Q: What does DFT (r2SCAN) give for ordered Ga0.875Al0.125As (space group F-43m, cubic)?
A: The closest Al–As contact distance is 2.45 Å and the closest Ga–As contact distance is 2.45 Å.

Q: What does r2SCAN+rVV10 with HSE06 band edges give for C on Bi's site in Ca2BiF (space group P21/c) (remark: further charges may be stable)?
A: The emission linewidth at room temperature for electron capture by the 0 charge state is 0.35 eV.

Task: estimate the DFT (r2SCAN) result for PdRu5Ta6 (space group Immm, orthorhombic).
Answer: plasma frequency 4.47 eV, root-mean-square Fermi velocity 3.84 ×10⁵ m/s, λ × ρ_0 10.6 ×10⁻¹⁶ Ω m², min. plasma freq. 4.37 eV, plasma frequency along the direction where it is highest 4.58 eV and resistivity–mean free path product along the best axis 10.1 ×10⁻¹⁶ Ω m²

Q: What does DFT-PBEsol give for Ga2SbTe4 (space group I4/m, tetragonal)?
A: The lowest ω_opt(Γ) (< 0 if imaginary) is -86.89 1/cm.